Simulation summary

We ran r²SCAN on spinel Co2ZnO4 and found that its conventional cell volume is 523.6 Å³ and its number of formula units Z is 8.

When delafossite CoPtO2 is calculated with r2SCAN+rVV10, the conventional cell volume (hexagonal axes) is 121.6 Å³ and the number of atoms in the cell is 12.

We ran r2SCAN+U on Cu3Sr2BaO6 [P4/mmm] and found that its conventional cell volume is 180.4 Å³ and its number of atoms in the cell is 12.

We ran r²SCAN on CoP2 [Pnnm] and found that its conventional cell volume (Z = 2) is 77.82 Å³ and its volume per atom is 12.97 Å³.

We ran r²SCAN on PtPd14V [P4/mmm] and found that its conventional cell volume (Z = 1) is 237.8 Å³ and its volume per atom is 14.86 Å³.

When Zn2CdSe2Te [Cmc21] is calculated with r²SCAN, the conventional cell volume (Z = 4) is 634.6 Å³.

We ran r²SCAN on InRh2P [Pmmn] and found that its conventional cell volume is 130.8 Å³ and its number of formula units Z is 2.

When Ga5Al3Si4O20 [P1] is calculated with r²SCAN, the conventional cell volume is 361.1 Å³ and the number of atoms in the cell is 32.